Crystal; Space group; Method; Remark; Result
gallium antimonide (GaSb); -; PBEsol; -; "cell volume 228.2 Å³; number of atoms in the cell 8"
tellurium (Te); C2; PBE+D3(BJ); -; cell volume (6 atoms) 192.2 Å³
HgZn5S6; P3m1; PET-MAD-S 1.6+D3(BJ) (machine-learned potential); -; "cell volume (Z = 1) 242.8 Å³; volume per atom 20.24 Å³"
LaMg8Ni4; I4/mmm; r²SCAN; -; "cell volume 466.2 Å³; number of formula units Z 2"
2H-LiNbS2; P63/mmc; PBEsol; -; "cell volume 123.4 Å³; number of formula units Z 2"
CaZn2O3; Imm2; r²SCAN; -; "cell volume 160.4 Å³; number of atoms in the cell 12"
paraelectric lithium niobate; -; PBEsol; -; cell volume (hexagonal axes, 30 atoms) 317.3 Å³
VCu2; Cmcm; HSE06; -; cell volume (Z = 4) 147.5 Å³
Mg2HgGe; Fm-3m; PET-MAD-S 1.6 (machine-learned potential); -; "cell volume 313.8 Å³; number of formula units Z 4"
Sn4PbSeTe4; Cm; GAM; doubtful: it relaxed to a cell whose proportions differ from the given one's by over 8%; "cell volume 774.1 Å³; number of formula units Z 2; volume per atom 38.71 Å³"
SnSi3CGe3; P3m1; GFN1-xTB (tight binding); -; cell volume (8 atoms) 166.1 Å³
Sr2Sc3InO8; Cm; r²SCAN; -; "cell volume 358.1 Å³; number of atoms in the cell 28; volume per atom 12.79 Å³"
Pb2ZrSnO6; Pmm2; PBEsol; -; cell volume (Z = 1) 141.2 Å³
CuCd2AlTe4; I-42m; r²SCAN; -; cell volume (Z = 2) 497.8 Å³
SrCo2O3; Cmmm; PBEsol; doubtful: it relaxed to a cell whose proportions differ from the given one's by over 8%; "cell volume 152.0 Å³; number of formula units Z 2; volume per atom 12.67 Å³"
cesium silver bismuth bromide (Cs2AgBiBr6); P4/mmm; LDA; -; cell volume (Z = 1) 340.2 Å³
BaAl2; Imma; PBE; -; cell volume (12 atoms) 326.5 Å³
farringtonite (magnesium phosphate); -; vdW-DF3-opt2; -; "cell volume 319.3 Å³; number of atoms in the cell 26"
barium metatantalate (BaTa2O6); P-31m; BLYP; -; cell volume (Z = 1) 149.6 Å³
monoclinic zirconia; P21/c; r2SCAN+D3(BJ)-ATM; -; cell volume (Z = 4) 140.7 Å³
BiThO; P4/nmm; r2SCAN+rVV10; -; "cell volume (6 atoms) 133.5 Å³; volume per atom 22.25 Å³"
nickel (Ni); -; EAM (force field); -; "cell volume 43.60 Å³; number of atoms in the cell 4"
Cs2PbGeO4; Pmmn; r²SCAN; -; "cell volume (Z = 2) 342.9 Å³; volume per atom 21.43 Å³"
VPd2Ag; P4/mmm; r²SCAN; -; "cell volume 59.92 Å³; number of atoms in the cell 4"